Calculated properties

formula; space group; case; functional; remark; result
CaMg₂CrN₄; #31; n-type carriers; r²SCAN with spin–orbit coupling; -; "S (300 K, doping 1e+18 cm⁻³) -725 μV/K; S (300 K, doping 1e+19 cm⁻³) -526 μV/K; S (300 K, doping 1e+20 cm⁻³) -328 μV/K; S (300 K, doping 1e+21 cm⁻³) -137 μV/K"
Co₄Ga₃Sn; #166; -; DFT-r2SCAN; -; "Drude plasma energy ħΩ_p 3.93 eV; root-mean-square Fermi velocity 5.22 ×10⁵ m/s; product of electrical resistivity ρ and carrier mean free path λ 17.1 ×10⁻¹⁶ Ω m²; ħω_p,min 2.39 eV; largest principal plasma frequency 4.50 eV; figure of merit ρλ along the optimal transport axis 13.0 ×10⁻¹⁶ Ω m²"
scandium metaphosphate; #9; -; DFT-r2SCAN; signs depend on the cell's orientation; "r42^el 0.49 pm/V; r23^el 0.49 pm/V; r11^el 0.27 pm/V; r13^el -0.13 pm/V; r33^el -0.15 pm/V; r21^el 0.03 pm/V"
double perovskite Sr₂LuIrO₆; -; -; DFT-r2SCAN; -; "Fermi-level DOS projected onto Sr 4d orbitals (per eV per Sr atom) 0.046; Fermi-level DOS projected onto Lu 5d orbitals (per eV per Lu atom) 0.086; Fermi-level DOS projected onto Lu 4f orbitals (per eV per Lu atom) 0.028; Fermi-level DOS projected onto Ir 5d orbitals (per eV per Ir atom) 1.76; Fermi-level DOS projected onto O 2p orbitals (per eV per O atom) 0.19"